Q: What does r2SCAN give for AgZnAsO4 (space group I-4)?
A: The unit-cell volume (14 atoms) is 213.2 Å³.

Q: What does LDA give for Sc2Ge2S5 (space group P-3m1)?
A: The unit-cell volume is 174.3 Å³ and the number of atoms in the cell is 9.

Task: estimate the r2SCAN result for L12 NiPt3 (space group Pm-3m) (remark: not the ground state).
Answer: unit-cell volume (Z = 1) 57.30 Å³

Task: estimate the r2SCAN result for TiAgAu (space group P4/nmm).
Answer: unit-cell volume (6 atoms) 102.0 Å³